Simulation summary

r2SCAN+rVV10 predicts that amorphous Si62Mg17Y11Al10 oxynitride with 56% N (remark: a learned potential made the glass) has a harmonic heat capacity (500 K) of 0.874 J/(g K) and a harmonic heat capacity (600 K) of 0.928 J/(g K).

r²SCAN predicts that Ca4NpN4 in C2/m has a distance to the next valence band of its spin of 0.07 eV.

MACE-MPA-0 (machine-learned potential) predicts that CrAu5 in Cmmm has an energy of formation of 0.04 eV/atom.

r²SCAN predicts that tetragonal CuPt2Rh in P4/mmm has an interband ε2 (0.5 eV) of 159, an interband ε2 (0.75 eV) of 99, an interband ε2 (1 eV) of 75, an interband ε2 (1.25 eV) of 43, an interband ε2 (1.5 eV) of 31 and an interband ε2 (2 eV) of 21.

r²SCAN predicts that tetragonal U6Pd4Cs2S17 in P4/mnc has a net moment of 0.41 μB/atom.

PBEsol+DMFT predicts that rhombohedral Ga5Ni2RhRu2 in R-3m (-0.5% axial strain in the [0001] direction) has a largest lasting moment of a d shell in the paramagnet of 0.066 μB, a largest instantaneous moment of a d shell of 1.432 μB and a mass enhancement of the quasiparticles of 1.191.

r2SCAN+rVV10 predicts that Hg4BeTe5 in I-4 has a bulk modulus of 46 GPa.

SOGGA predicts that monoclinic CuAuCs2Te2 in C2/m (remark: doubtful: it includes the strain energy of another functional's geometry) has an energy of formation of -0.53 eV/atom.